Task: estimate the r²SCAN+rVV10 result for Ba2AsP [Cm] (T = 600 K).
Answer: κL ∥ a (within one 100 nm grain) 1.3 W m-1 K-1, single-grain lattice thermal conductivity κl (b axis, 100 nm grain) 1.3 W m-1 K-1 and c-axis lattice thermal conductivity of a single 100 nm grain 0.80 W m-1 K-1

Task: estimate the r2SCAN result for SrAg2O4 [I41/a] (T = 600 K).
Answer: κL ∥ a (within one 100 nm grain) 4.4 W m-1 K-1, single-grain lattice thermal conductivity κl (b axis, 100 nm grain) 4.4 W m-1 K-1 and c-axis lattice thermal conductivity of a single 100 nm grain 5.3 W m-1 K-1

Q: What does r2SCAN give for AgScSi2O6 [C2/c] (at 600 K)?
A: The κL ∥ a (within one 100 nm grain) is 1.6 W m-1 K-1, the single-grain lattice thermal conductivity κl (b axis, 100 nm grain) is 1.4 W m-1 K-1 and the c-axis lattice thermal conductivity of a single 100 nm grain is 2.9 W m-1 K-1.

Task: estimate the r²SCAN+U result for CaVSi2O6 [C2/c] (T = 600 K).
Answer: κL ∥ a (within one 100 nm grain) 3.1 W m-1 K-1, single-grain lattice thermal conductivity κl (b axis, 100 nm grain) 2.7 W m-1 K-1 and c-axis lattice thermal conductivity of a single 100 nm grain 5.2 W m-1 K-1

Task: estimate the r²SCAN+rVV10 result for Ga2Te2Se [Cc] (T = 600 K).
Answer: κL ∥ a (within one 100 nm grain) 0.73 W m-1 K-1, single-grain lattice thermal conductivity κl (b axis, 100 nm grain) 0.59 W m-1 K-1 and c-axis lattice thermal conductivity of a single 100 nm grain 1.0 W m-1 K-1

Task: estimate the r2SCAN result for zircon terbium orthovanadate (T = 600 K).
Answer: κL ∥ a (within one 100 nm grain) 3.1 W m-1 K-1, single-grain lattice thermal conductivity κl (b axis, 100 nm grain) 3.1 W m-1 K-1 and c-axis lattice thermal conductivity of a single 100 nm grain 4.1 W m-1 K-1

Q: What does r²SCAN+U give for ZnAlCrO4 [Imma] (T = 600 K)?
A: The κL ∥ a (within one 100 nm grain) is 9.1 W m-1 K-1, the single-grain lattice thermal conductivity κl (b axis, 100 nm grain) is 9.1 W m-1 K-1 and the c-axis lattice thermal conductivity of a single 100 nm grain is 8.8 W m-1 K-1.

Task: estimate the r2SCAN result for Ca7H12Cl2 [P-6] (at 600 K).
Answer: κL ∥ a (within one 100 nm grain) 2.4 W m-1 K-1, single-grain lattice thermal conductivity κl (b axis, 100 nm grain) 2.4 W m-1 K-1 and c-axis lattice thermal conductivity of a single 100 nm grain 3.6 W m-1 K-1

Task: estimate the r2SCAN result for NaHoGeO4 [Pnma] (T = 600 K).
Answer: κL ∥ a (within one 100 nm grain) 1.7 W m-1 K-1, single-grain lattice thermal conductivity κl (b axis, 100 nm grain) 2.4 W m-1 K-1 and c-axis lattice thermal conductivity of a single 100 nm grain 1.8 W m-1 K-1

Q: What does r2SCAN give for Sr2CuRhO6 [I4/m] (at 300 K) (remark: metallic, and in good metals electrons carry most of the heat; the lattice part leaves out scattering by electrons, so may be too high)?
A: The κL ∥ a (within one 100 nm grain) is 2.0 W m-1 K-1, the single-grain lattice thermal conductivity κl (b axis, 100 nm grain) is 2.0 W m-1 K-1 and the c-axis lattice thermal conductivity of a single 100 nm grain is 2.1 W m-1 K-1.

Q: What does r2SCAN give for BiAlTeO6 [P312] (T = 300 K)?
A: The κL ∥ a (within one 100 nm grain) is 5.2 W m-1 K-1, the single-grain lattice thermal conductivity κl (b axis, 100 nm grain) is 5.2 W m-1 K-1 and the c-axis lattice thermal conductivity of a single 100 nm grain is 3.6 W m-1 K-1.

Task: estimate the r2SCAN result for CuIn2AsS2 [I-4m2] (at 300 K).
Answer: κL ∥ a (within one 100 nm grain) 3.6 W m-1 K-1, single-grain lattice thermal conductivity κl (b axis, 100 nm grain) 3.6 W m-1 K-1 and c-axis lattice thermal conductivity of a single 100 nm grain 1.7 W m-1 K-1

Task: estimate the r²SCAN+rVV10 result for Ga2Te2S [Cc] (T = 600 K).
Answer: κL ∥ a (within one 100 nm grain) 0.66 W m-1 K-1, single-grain lattice thermal conductivity κl (b axis, 100 nm grain) 0.59 W m-1 K-1 and c-axis lattice thermal conductivity of a single 100 nm grain 0.91 W m-1 K-1

Q: What does r2SCAN give for λ-praseodymium orthoborate (T = 300 K)?
A: The κL ∥ a (within one 100 nm grain) is 2.9 W m-1 K-1, the single-grain lattice thermal conductivity κl (b axis, 100 nm grain) is 3.4 W m-1 K-1 and the c-axis lattice thermal conductivity of a single 100 nm grain is 3.3 W m-1 K-1.

Task: estimate the r²SCAN+U result for β-lithium ferrophosphate (T = 300 K).
Answer: κL ∥ a (within one 100 nm grain) 5.2 W m-1 K-1, single-grain lattice thermal conductivity κl (b axis, 100 nm grain) 4.8 W m-1 K-1 and c-axis lattice thermal conductivity of a single 100 nm grain 5.3 W m-1 K-1

Q: What does r²SCAN+U give for SrNiPuO6 [C2/c] (at 300 K)?
A: The κL ∥ a (within one 100 nm grain) is 3.8 W m-1 K-1, the single-grain lattice thermal conductivity κl (b axis, 100 nm grain) is 3.6 W m-1 K-1 and the c-axis lattice thermal conductivity of a single 100 nm grain is 2.2 W m-1 K-1.

Q: What does r²SCAN+U give for CrSnAsO6 [P42nm] (T = 300 K)?
A: The κL ∥ a (within one 100 nm grain) is 13 W m-1 K-1, the single-grain lattice thermal conductivity κl (b axis, 100 nm grain) is 13 W m-1 K-1 and the c-axis lattice thermal conductivity of a single 100 nm grain is 13 W m-1 K-1.

Task: estimate the r2SCAN result for SrGeN2 [C2/c] (T = 600 K).
Answer: κL ∥ a (within one 100 nm grain) 1.9 W m-1 K-1, single-grain lattice thermal conductivity κl (b axis, 100 nm grain) 1.9 W m-1 K-1 and c-axis lattice thermal conductivity of a single 100 nm grain 1.1 W m-1 K-1

Q: What does r2SCAN give for strontium orthoplumbate [Pbam] (T = 600 K)?
A: The κL ∥ a (within one 100 nm grain) is 2.2 W m-1 K-1, the single-grain lattice thermal conductivity κl (b axis, 100 nm grain) is 2.2 W m-1 K-1 and the c-axis lattice thermal conductivity of a single 100 nm grain is 3.1 W m-1 K-1.

Task: estimate the r2SCAN result for Zr3Ni4Bi4 [I-42m] (T = 600 K).
Answer: κL ∥ a (within one 100 nm grain) 2.1 W m-1 K-1, single-grain lattice thermal conductivity κl (b axis, 100 nm grain) 2.1 W m-1 K-1 and c-axis lattice thermal conductivity of a single 100 nm grain 2.0 W m-1 K-1

Task: estimate the r²SCAN+U result for AgZnNi2F8 [C2/m] (T = 600 K).
Answer: κL ∥ a (within one 100 nm grain) 2.1 W m-1 K-1, single-grain lattice thermal conductivity κl (b axis, 100 nm grain) 2.0 W m-1 K-1 and c-axis lattice thermal conductivity of a single 100 nm grain 2.5 W m-1 K-1